DFT results

With DFT-PBEsol, we obtain for Cu$_2$MgF$_6$ (P-31m, trigonal) (remark: another spin order may be lower) a magnetic moment of 2.00 μB per formula unit.
Calculations on Ni$_2$Ce$_3$B$_2$N$_3$ (I4/mmm, tetragonal) with DFT-PBE yield a magnetic moment of 0.00 μB per formula unit.